{"formula": "CdSn₂F₆·6H₂O", "sg": "P-1", "xc": "r²SCAN+rVV10", "shear elastic modulus [GPa]": 5.4, "elastic modulus [GPa]": 14.6, "Poisson's ratio": 0.35, "calculated density [g/cm3]": 3.19, "bulk modulus [GPa]": 15.4, "universal elastic anisotropy index": 2.8}
{"formula": "Y4Rh3Pt", "sg": "P4/mmm", "case": "+3% biaxial strain in the (110) plane", "xc": "DFT (r2SCAN)", "a-axis lattice constant [Å]": 4.848, "unit-cell edge length c [Å]": 7.112, "calculated density [g/cm3]": 8.552, "mean nearest-neighbour (NN) spacing [Å]": 3.001, "minimum first-shell coordination distance d_min of Y [Å]": 2.996, "longest Y bond length in the first coordination shell [Å]": 3.016}
{"formula": "Na2TiGeO5", "sg": "P4/nmm", "case": "(100) surface, ending in half a plane of Na over O", "xc": "DFT (r2SCAN)", "energy of occupied surface states above the valence band maximum [eV]": 0.43, "bulk CBM minus lowest unoccupied surface-state energy [eV]": 0.12, "mean of the two principal surface stresses (tension positive) [N/m]": 1.9}
{"formula": "BaSr4InAl5", "sg": "P-6m2", "xc": "DFT (r2SCAN)", "shear elastic modulus [GPa]": 20.2, "elastic modulus [GPa]": 50.7, "Poisson's ratio": 0.25, "calculated density [g/cm3]": 3.69, "bulk modulus [GPa]": 34.2, "universal elastic anisotropy index": 0.05}